First-principles data

compound & space group & method & result \\
\hline
SiSn & P63mc & PBEsol & volume of the conventional unit cell (4 atoms) 107.4 Å³ \\
K$_2$CuIrH$_6$ & P$\bar{3}$m1, #164 & MACE-MPA-0 (machine-learned potential) & volume of the conventional unit cell 141.1 Å³; number of atoms in the cell 10 \\